Computed values

When monoclinic RbTl₂ScF₆ in No. 14 is calculated with r2SCAN shifted to the HSE06 gap, the direct optical absorption onset E_onset at 1 μm⁻¹ is 5.84 eV, the calculated absorption onset relative to the band gap is 0.10 eV, the direct optical absorption onset E_onset at 10 μm⁻¹ is 6.01 eV, the direct optical absorption coefficient α at λ = 589 nm is 0.00 per μm and the theoretical maximum power conversion efficiency of a 0.5 μm thick solar cell from direct absorption is 0.0 %. When orthorhombic Ce₂O(PO₄)₂ in No. 64 is calculated with r2SCAN shifted to the HSE06 gap, the direct optical absorption onset E_onset at 1 μm⁻¹ is 3.58 eV, the calculated absorption onset relative to the band gap is 0.05 eV, the direct optical absorption onset E_onset at 10 μm⁻¹ is 3.70 eV, the direct optical absorption coefficient α at λ = 589 nm is 0.00 per μm and the theoretical maximum power conversion efficiency of a 0.5 μm thick solar cell from direct absorption is 1.0 %. We ran r2SCAN shifted to the HSE06 gap on orthorhombic Sr₂PN₃ in No. 63 and found that its direct optical absorption onset E_onset at 1 μm⁻¹ is 3.36 eV, its calculated absorption onset relative to the band gap is 0.53 eV, its direct optical absorption onset E_onset at 10 μm⁻¹ is 4.14 eV, its direct optical absorption coefficient α at λ = 589 nm is 0.00 per μm and its theoretical maximum power conversion efficiency of a 0.5 μm thick solar cell from direct absorption is 1.8 %. When orthorhombic CaCoCl₄ in No. 63 is calculated with r2SCAN+U+rVV10 shifted to the HSE06 gap, the direct optical absorption onset E_onset at 1 μm⁻¹ is 4.63 eV, the calculated absorption onset relative to the band gap is 0.20 eV, the direct optical absorption onset E_onset at 10 μm⁻¹ is 5.64 eV, the direct optical absorption coefficient α at λ = 589 nm is 0.00 per μm and the theoretical maximum power conversion efficiency of a 0.5 μm thick solar cell from direct absorption is 0.0 %. When rhombohedral BiCm₃Sn₄O₁₄ in No. 166 is calculated with r2SCAN shifted to the HSE06 gap, the direct optical absorption onset E_onset at 1 μm⁻¹ is 4.81 eV, the calculated absorption onset relative to the band gap is 0.97 eV, the direct optical absorption onset E_onset at 10 μm⁻¹ is 5.40 eV, the direct optical absorption coefficient α at λ = 589 nm is 0.00 per μm and the theoretical maximum power conversion efficiency of a 0.5 μm thick solar cell from direct absorption is 0.0 %. We ran r2SCAN shifted to the HSE06 gap on orthorhombic Ca₃Ta₂O₈ in No. 64 and found that its direct optical absorption onset E_onset at 1 μm⁻¹ is 6.57 eV, its calculated absorption onset relative to the band gap is 0.43 eV, its direct optical absorption onset E_onset at 10 μm⁻¹ is 6.99 eV, its direct optical absorption coefficient α at λ = 589 nm is 0.00 per μm and its theoretical maximum power conversion efficiency of a 0.5 μm thick solar cell from direct absorption is 0.0 %. We ran r2SCAN shifted to the HSE06 gap on tetragonal Ba₃Cu₂Sc₂O₅S₂ in No. 139 and found that its direct optical absorption onset E_onset at 1 μm⁻¹ is 3.44 eV, its calculated absorption onset relative to the band gap is 0.46 eV, its direct optical absorption onset E_onset at 10 μm⁻¹ is 4.04 eV, its direct optical absorption coefficient α at λ = 589 nm is 0.00 per μm and its theoretical maximum power conversion efficiency of a 0.5 μm thick solar cell from direct absorption is 1.5 %. When orthorhombic AlCl₂F in No. 71 is calculated with r2SCAN+rVV10 shifted to the HSE06 gap, the direct optical absorption onset E_onset at 1 μm⁻¹ is 7.43 eV, the calculated absorption onset relative to the band gap is 0.54 eV, the direct optical absorption onset E_onset at 10 μm⁻¹ is 8.00 eV, the direct optical absorption coefficient α at λ = 589 nm is 0.00 per μm and the theoretical maximum power conversion efficiency of a 0.5 μm thick solar cell from direct absorption is 0.0 %. When triclinic VO(SO₄)·6H₂O in No. 2 is calculated with r2SCAN+U+rVV10 shifted to the HSE06 gap, the direct optical absorption onset E_onset at 1 μm⁻¹ is 5.90 eV, the calculated absorption onset relative to the band gap is 1.40 eV, the direct optical absorption onset E_onset at 10 μm⁻¹ is 6.69 eV, the direct optical absorption coefficient α at λ = 589 nm is 0.00 per μm and the theoretical maximum power conversion efficiency of a 0.5 μm thick solar cell from direct absorption is 0.0 %. When K3Y3TcO8 in R-3m is calculated with r2SCAN shifted to the HSE06 gap, the direct optical absorption onset E_onset at 1 μm⁻¹ is 3.74 eV, the calculated absorption onset relative to the band gap is 0.29 eV, the direct optical absorption coefficient α at λ = 589 nm is 0.00 per μm and the theoretical maximum power conversion efficiency of a 0.5 μm thick solar cell from direct absorption is 0.4 %. When α-copper divanadate is calculated with r2SCAN shifted to the HSE06 gap, the direct optical absorption onset E_onset at 1 μm⁻¹ is 3.50 eV, the calculated absorption onset relative to the band gap is 0.06 eV, the direct optical absorption onset E_onset at 10 μm⁻¹ is 3.54 eV, the direct optical absorption coefficient α at λ = 589 nm is 0.00 per μm and the theoretical maximum power conversion efficiency of a 0.5 μm thick solar cell from direct absorption is 1.2 %. When KV2O4(SeO3) in Pnma is calculated with r2SCAN+U shifted to the HSE06 gap, the direct optical absorption onset E_onset at 1 μm⁻¹ is 3.45 eV, the calculated absorption onset relative to the band gap is 0.02 eV, the direct optical absorption onset E_onset at 10 μm⁻¹ is 3.64 eV, the direct optical absorption coefficient α at λ = 589 nm is 0.00 per μm and the theoretical maximum power conversion efficiency of a 0.5 μm thick solar cell from direct absorption is 1.5 %. We ran r2SCAN+rVV10 shifted to the HSE06 gap on LiGaPaBr6 in P-31c and found that its direct optical absorption onset E_onset at 1 μm⁻¹ is 4.47 eV, its calculated absorption onset relative to the band gap is 1.26 eV, its direct optical absorption onset E_onset at 10 μm⁻¹ is 4.78 eV, its direct optical absorption coefficient α at λ = 589 nm is 0.00 per μm and its theoretical maximum power conversion efficiency of a 0.5 μm thick solar cell from direct absorption is 0.5 %. When monoclinic KCdBr₂Cl in No. 11 is calculated with r2SCAN+rVV10 shifted to the HSE06 gap, the direct optical absorption onset E_onset at 1 μm⁻¹ is 4.42 eV, the calculated absorption onset relative to the band gap is 0.18 eV, the direct optical absorption onset E_onset at 10 μm⁻¹ is 5.13 eV, the direct optical absorption coefficient α at λ = 589 nm is 0.00 per μm and the theoretical maximum power conversion efficiency of a 0.5 μm thick solar cell from direct absorption is 0.0 %. We ran r2SCAN+rVV10 shifted to the HSE06 gap on orthorhombic Rb₄BrClF₂ in No. 74 and found that its direct optical absorption onset E_onset at 1 μm⁻¹ is 5.97 eV, its calculated absorption onset relative to the band gap is 0.21 eV, its direct optical absorption onset E_onset at 10 μm⁻¹ is 7.13 eV, its direct optical absorption coefficient α at λ = 589 nm is 0.00 per μm and its theoretical maximum power conversion efficiency of a 0.5 μm thick solar cell from direct absorption is 0.0 %. We ran r2SCAN shifted to the HSE06 gap on SnNb2O6 in R3m and found that its direct optical absorption onset E_onset at 1 μm⁻¹ is 3.18 eV, its calculated absorption onset relative to the band gap is 0.03 eV, its direct optical absorption onset E_onset at 10 μm⁻¹ is 4.35 eV, its direct optical absorption coefficient α at λ = 589 nm is 0.00 per μm and its theoretical maximum power conversion efficiency of a 0.5 μm thick solar cell from direct absorption is 1.8 %.